Compound; Method; Remark; Result
Sb(0001) on TiN(001) (rock salt structure); r2SCAN+rVV10; -; "work of separation W_sep 0.790 J/m^2; W_ad (capped at 2γ_metal) 0.601 J/m^2; Young's contact angle 0 °; interface spacing 2.90 Å"
Ir(001) on a LaScO3(001) substrate; r2SCAN+rVV10; this method failed a lab check: a work of adhesion's change between two substrates; "work of separation W_sep 2.23 J/m^2; W_ad (capped at 2γ_metal) 2.23 J/m^2; Young's contact angle 112 °"
Pm-3m KMgF3(100) on P4mm PbTiO3(100); r2SCAN+rVV10; -; "work of separation W_sep 1.66 J/m^2; minimum distance across the interface d_min 2.06 Å; interface dipole potential -1.88 eV"
ZnWO4(110) (P2/c)/BaMgF4(010) (Cmc21), fit 2; r2SCAN+rVV10; -; "work of separation W_sep 0.439 J/m^2; minimum distance across the interface d_min 2.22 Å; interface dipole potential 0.936 eV"
Sr4P2O(001) (I4/mmm)/CuBSe2(101) (I-42d); r2SCAN+rVV10; -; "work of separation W_sep 1.32 J/m^2; minimum distance across the interface d_min 2.10 Å; interface dipole potential -0.86 eV"
La(0001) (P63/mmc)/Cu3Au(100) (Pm-3m); r2SCAN+rVV10; -; "work of separation W_sep 2.66 J/m^2; minimum distance across the interface d_min 2.83 Å; contact potential difference (CPD) -1.53 eV"
Gd2BiO2(103) (I4/mmm)/SrS2(112) (I4/mcm); r2SCAN+rVV10; this method failed a lab check: work of separation; work of separation W_sep 1.09 J/m^2
SrO(100) (Fm-3m)/NaF(100) (Fm-3m); r2SCAN+rVV10; -; "work of separation W_sep 0.322 J/m^2; minimum distance across the interface d_min 2.50 Å; interface dipole potential 0.325 eV"